Computed values

thallium tetrafluoroaluminate (TlAlF4) in P4/mmm by rev-vdW-DF2 → total magnetic moment per formula unit 0.00 μB
TiReFe4 in F-43m by DFT (r2SCAN) (remark: another spin order may be lower) → total magnetic moment per formula unit 10.33 μB
TiCr3Se6 in R3 by rev-vdW-DF2+U (remark: doubtful; another spin order may be lower) → total magnetic moment per formula unit 2.36 μB
Ti4MoB2 in Cmmm by DFT (r2SCAN) → total magnetic moment per formula unit 0.00 μB
Zr3VCN3 in P4/mmm by DFT (LDA) (remark: not the ground state) → total magnetic moment per formula unit 0.95 μB
SrCaMn4Ge4 in Cmmm by PBEsol+SOC (remark: another spin order may be lower) → total magnetic moment per formula unit 12.59 μB
Pt3Bi2Se2 in I2_13 by DFT (r2SCAN) → total magnetic moment per formula unit 0.00 μB
SrDy2Al2O7 in I4/mmm by DFT (r2SCAN) (remark: 4f moments left out) → total magnetic moment per formula unit 0.00 μB
K2Dy4Cu4Se9 in C2/m by DFT (r2SCAN) (remark: 4f moments left out) → total magnetic moment per formula unit 0.00 μB
Y4ZrN5 in Immm by DFT (r2SCAN) → total magnetic moment per formula unit 0.00 μB
PrIr4Hg2B2 in P-31m by DFT (r2SCAN) (remark: 4f moments left out) → total magnetic moment per formula unit 0.00 μB
CaDyNi4 in F-43m by DFT (r2SCAN) (remark: 4f moments left out) → total magnetic moment per formula unit 0.00 μB
PbGd15O24 in R-3 by DFT (r2SCAN) (remark: the magnetic order is undecided) → total magnetic moment per formula unit 0.00 μB
Mn2Fe4CoNi2Pd3 in Pmm2 by HSE03 (remark: another spin order may be lower) → total magnetic moment per formula unit 25.00 μB
Mn5SiB2 in I4/mcm by DFT (r2SCAN) → total magnetic moment per formula unit 9.7 μB
ReSbBr in P-6m2 by DFT (LDA) → total magnetic moment per formula unit 0.40 μB
CaCu4In in F-43m by DFT (r2SCAN) → total magnetic moment per formula unit 0.00 μB
Sr2Cu2O5 in Pbam by DFT (r2SCAN) → total magnetic moment per formula unit 0.00 μB
GdLaNi4 in F-43m by DFT-PBE (remark: another spin order may be lower) → total magnetic moment per formula unit 7.06 μB
hexagonal lutetium manganite in P6_3cm by LAK (remark: in its own antiferromagnetic order) → total magnetic moment per formula unit 0.00 μB
C15H17FeI2N2O3 in P-1 by r2SCAN+rVV10 → total magnetic moment per formula unit 0.00 μB
CuMgSi3N5 in Cc by r2SCAN+rVV10 → total magnetic moment per formula unit 0.00 μB
Ba2NI in P63/mmc by r2SCAN+rVV10 → total magnetic moment per formula unit 0.00 μB
LuYB4 in P6/mmm by DFT (r2SCAN) → total magnetic moment per formula unit 0.00 μB